First-principles data

At the r²SCAN+rVV10 level, Zr2BCl2 [P-3m1, trigonal] shows a net magnetic moment per f.u. of 0.00 μ_B.
At the PBE level, half-Heusler ErNiSb [F-43m] (remark: other calculations of this phase find no net moment) shows a magnetic moment of 2.81 μB/formula unit.
According to r²SCAN+rVV10, Au2HfS3 [P-1, triclinic] has a magnetic moment of 0.00 μB per formula unit.
At the PBEsol level, PrPd2Ga3 [P6/mmm, hexagonal] (remark: 4f moments left out) shows a net magnetic moment of 0.00 μB per formula unit.
According to HSE06, HgCd3Ta4O14 [C2/m, monoclinic] has a net moment per formula unit of 0.00 μB.
According to HSE06, Mn2PtPdNi2 [P4/mmm, tetragonal] (remark: another spin order may be lower) has a magnetic moment per formula unit of 10.53 μB.
According to HSE06, RuPt3Ni2 [P3m1] (remark: another spin order may be lower) has a magnetic moment per formula unit of 5.86 μB.
According to r²SCAN, PdHfO4 [P2_1/c, monoclinic] has a magnetic moment of 0.00 μB per formula unit.